Simulation summary

| Compound | Symmetry | Case | experimental value | Theory | Remark | Result |
|---|---|---|---|---|---|---|
| As$_3$Sr$_2$Zn$_2$ | C2/m | - | - | r2SCAN | without LO-TO splitting | ω$_{max}$(Γ) 241 cm-1 |
| ordered Mg$_{0.5}$Hg$_{0.5}$S | I$\bar{4}$2d | - | - | PBEsol | doubtful | static dielectric constant κ 11.7 |
| Cl$_6$RbSrTl | P312 | using the CsSrTlCl$_6$ cell parameters | - | PBEsol | without LO-TO splitting | ω$_{max}$(Γ) 230 cm-1 |
| AuV | R$\bar{3}$m | - | - | PBEsol | - | average band velocity magnitude at E$_F$ 3.315 10⁵ m/s; energy difference ΔE with respect to the P21/m phase 183.9 meV per atom |
| Hf2Se3 | C2/c | - | - | r2SCAN | - | D(E$_F$) 0.41 per eV per atom |
| BiRu$_2$Sc$_6$ | Immm | - | - | r2SCAN | - | λ at the reflectance dip 460 nm; R$_{min}$ at the reflectivity dip 48 % |
| CsPrGeI6 | P312 | - | - | HSE06 | 4f levels left out | calculated E$_{gap}$ 3.47 eV |
| Lu$_2$Sn$_2$O$_7$ (110) (Fd$\bar{3}$m) with a W (110) (Pm$\bar{3}$n) overlayer | - | - | - | r²SCAN+rVV10 | - | shortest interatomic distance across the interface 1.86 Å; interface dipole Δ 0.366 eV |
| Ag$_2$MgS$_4$Ti | I$\bar{4}$ | - | - | r2SCAN | - | in-plane (ab) hole effective mass 1.2 m₀; m$_h$* along c 1.8 m₀ |
| CuSiF$_6$·4H$_2$O | P2$_1$/c | - | - | r²SCAN+rVV10 | - | net magnetization 0.05 Bohr magnetons per atom |
| InSi$_2$Y$_2$ | Pbam | - | - | r2SCAN | - | D(E$_F$) 0.30 per eV per atom |
| ErOF | R-3m | holes | - | HSE06 | - | absolute Seebeck coefficient S(T = 600 K) at doping level N = 1e+18 cm⁻³ 781 μV K⁻¹; absolute Seebeck coefficient S(T = 600 K) at doping level N = 1e+19 cm⁻³ 583 μV K⁻¹; absolute Seebeck coefficient S(T = 600 K) at doping level N = 1e+20 cm⁻³ 384 μV K⁻¹; absolute Seebeck coefficient S(T = 600 K) at doping level N = 1e+21 cm⁻³ 187 μV K⁻¹ |
| InNY$_2$ | P6$_3$/mmc | - | - | r2SCAN | - | EFG tensor eigenvalue V$_{zz}$ for Y 1.63 ×10²¹ V/m²; asymmetry parameter of the electric field gradient at Y 0.00; EFG tensor eigenvalue V$_{zz}$ for In -31.4 ×10²¹ V/m²; asymmetry parameter of the electric field gradient at In 0.00; magnitude of the In quadrupole coupling constant 586 MHz; frequency of the uppermost In NQR line 97.6 MHz |
| Fr$_2$LiCmI$_6$ | Fm$\bar{3}$m | - | - | r²SCAN+rVV10 | - | convex hull distance ΔE$_{hull}$ 0.0 meV per atom; calculated density 5.64 g cm⁻³; total magnetic moment 0.00 μB per formula unit; heat of formation with spin-orbit effects included -1.598 eV per atom |
| NaCl-type praseodymium arsenide | - | - | - | r²SCAN+rVV10 | - | ⟨q$_{Bader}$⟩(Pr) 1.68 e; ⟨q$_{Bader}$⟩(As) -1.68 e |
| BiSbTe$_3$ | P2$_1$/m | (10$\bar{2}$) surface, Te-terminated, with BiTe, Sb and Te beneath | - | r²SCAN+rVV10 | - | surface energy γ 0.34 J/m^2 |
| PtTiZr$_2$ | P4/mmm | - | - | r2SCAN | - | absorption cross section per unit volume of a small sphere in water from 400 to 700 nm 18 μm²/μm³; absorption cross section per unit volume of a small sphere in water from 700 to 1350 nm 4.2 μm²/μm³ |
| Al$_6$CuNi$_5$ | Cmmm | - | - | r2SCAN | - | ⟨q$_{Bader}$⟩(Ni) -1.91 e; ⟨q$_{Bader}$⟩(Cu) -1.43 e; ⟨q$_{Bader}$⟩(Al) 1.83 e |
| CdGeRb$_2$Se$_4$ | I$\bar{4}$2m | using the K$_2$CdGeSe$_4$ cell parameters | - | PBEsol | - | lowest optical-branch frequency at the BZ center (negative for an imaginary mode) 53.86 cm-1; average ε$_∞$ 6.054; zero-frequency electronic refractive index (directional average) 2.460; optical birefringence (extraordinary minus ordinary) 0.343 |
| Cl$_3$GaLi | Pnma | - | - | r2SCAN | - | shear modulus G 10.8 GPa; Young's modulus (Y) 27.5 GPa; Poisson coefficient 0.28; calculated density 2.69 g cm⁻³; K 20.7 GPa; universal elastic anisotropy index 0.09 |
| LiNi2Sn2 | P-3m1 | (02-21) surface, no spin | - | r2SCAN | - | vacuum work function 4.00 eV |
| As$_4$Ga$_2$Sr$_3$ | C2/c | (100)-plane biaxial strain: -1.6% | - | r2SCAN | - | directional harmonic mean hole mass ⟨1/m$_h$*⟩⁻¹ 0.266 m₀; strain energy 4.870 meV per atom; mean in-plane normal stress in the tension-positive convention -1.779 GPa |
| KNdSe$_4$Si | P2$_1$ | - | - | r²SCAN+rVV10 | - | ΔE$_f$ -1.45 eV per atom |
| GaNiPdSc | F$\bar{4}$3m | - | - | MACE-MPA-0 (machine-learned potential) | - | atomic volume 15.2 Å³ per atom |
| Eu$_4$KS$_5$ | C2/m | - | - | HSE06 | - | calculated energy gap for one spin direction 3.40 eV |
| Nb$_2$Ru$_3$Si$_2$ | R3m | - | - | r2SCAN | - | electron effective mass in the ab plane 0.33 m₀; electron effective mass m$_e$* along the c direction 0.25 m₀ |
| amorphous Zn$_{0.54}$In$_{0.22}$Sn$_{0.19}$Ga$_{0.05}$O$_{1.325}$ | - | - | - | r²SCAN+rVV10 | a learned potential made the glass; this method failed its lab check; its conductivities tend to be low | Allen-Feldman thermal conductivity at 100 K 0.459 W/mK; Allen-Feldman thermal conductivity at 150 K 0.596 W/mK; Allen-Feldman thermal conductivity at 200 K 0.688 W/mK; Allen-Feldman thermal conductivity at 250 K 0.751 W/mK; Allen-Feldman thermal conductivity at 400 K 0.846 W/mK; Allen-Feldman thermal conductivity at 500 K 0.873 W/mK |
| C$_{14}$H$_{10}$Cu$_2$N$_6$O | Pc | - | - | r²SCAN+rVV10 | - | convex hull distance ΔE$_{hull}$ 274 meV per atom; E$_{coh}$ per atom 5.15 eV per atom; calculated density 1.77 g cm⁻³ |
| C$_{12}$H$_8$F$_{12}$I$_2$N$_2$ | P$\bar{1}$ | - | - | r²SCAN+rVV10 | - | energy offset between the first and second valence bands 0.00 eV |
| aluminum nitride | F$\bar{4}$3m | - | AlN (wurtzite, P63mc): bulk modulus = 210 GPa (300 K) | r2SCAN | - | dω_max/dP 4.5 cm-1/GPa; Grueneisen coefficient of the highest-lying vibrational mode 1.43; min. Grüneisen γ (modes ≥ 50 cm-1) 1.43; modulus of volume elasticity 211 GPa |
| BTe | R$\bar{3}$m | free carriers (electrons) | - | r²SCAN with spin–orbit coupling | - | absolute Seebeck coefficient S(T = 300 K) at doping level N = 1e+18 cm⁻³ -494 μV K⁻¹; absolute Seebeck coefficient S(T = 300 K) at doping level N = 1e+19 cm⁻³ -303 μV K⁻¹; absolute Seebeck coefficient S(T = 300 K) at doping level N = 1e+20 cm⁻³ -164 μV K⁻¹; absolute Seebeck coefficient S(T = 300 K) at doping level N = 1e+21 cm⁻³ -73 μV K⁻¹ |
| rutile titania | P4$_2$/mnm | Cu-for-Ti substitution (Cu$_{Ti}$) | - | DD-RSH-CAM | further charges may be stable | free-to-bound emission linewidth at 300 K (electron capture in charge state -1) 0.71 eV |